Formula  Space group  Functional  Remark  Result
triclinic ZnAl2Se3S  P1  DFT-r2SCAN  signs depend on the cell's orientation  Pockels coefficient (r11) 0.05 pm/V; Pockels coefficient (r21) 0.03 pm/V; Pockels coefficient (r31) -0.02 pm/V; Pockels coefficient (r12) -0.01 pm/V; Pockels coefficient (r61) 0.01 pm/V; Pockels coefficient (r62) 0.01 pm/V
triclinic ZnInF4  P1  DFT-r2SCAN  signs depend on the cell's orientation  Pockels coefficient (r63) -0.27 pm/V; Pockels coefficient (r42) 0.21 pm/V; Pockels coefficient (r31) 0.19 pm/V; Pockels coefficient (r22) 0.19 pm/V; Pockels coefficient (r23) -0.14 pm/V; Pockels coefficient (r51) 0.09 pm/V
triclinic PtSi3P2  P1  DFT-r2SCAN  signs depend on the cell's orientation  Pockels coefficient (r13) -0.18 pm/V; Pockels coefficient (r51) -0.12 pm/V; Pockels coefficient (r31) 0.07 pm/V; Pockels coefficient (r53) -0.05 pm/V; Pockels coefficient (r43) 0.04 pm/V; Pockels coefficient (r33) 0.03 pm/V
orthorhombic La3InO6  Cmc21  DFT-r2SCAN  signs depend on the cell's orientation  Pockels coefficient (r33) 2.71 pm/V; Pockels coefficient (r51) -1.34 pm/V; Pockels coefficient (r13) -1.34 pm/V; Pockels coefficient (r42) -0.56 pm/V; Pockels coefficient (r23) -0.38 pm/V
Ti2NiRuSb2  I-42d  DFT-r2SCAN  signs depend on the cell's orientation  Pockels coefficient (r63) 1.28 pm/V; Pockels coefficient (r41) 1.15 pm/V
cubic MgTiIrAl  F-43m  DFT-r2SCAN  signs depend on the cell's orientation  Pockels coefficient (r41) -0.50 pm/V
Be4TeO7  F-43m  DFT-r2SCAN  signs depend on the cell's orientation  Pockels coefficient (r41) -0.60 pm/V
triclinic C4H12BKO12Sr  P1  r²SCAN and r²SCAN+rVV10  signs depend on the cell's orientation  Pockels coefficient (r42) -0.08 pm/V; Pockels coefficient (r61) -0.07 pm/V; Pockels coefficient (r62) -0.06 pm/V; Pockels coefficient (r31) -0.05 pm/V; Pockels coefficient (r11) 0.04 pm/V; Pockels coefficient (r63) 0.03 pm/V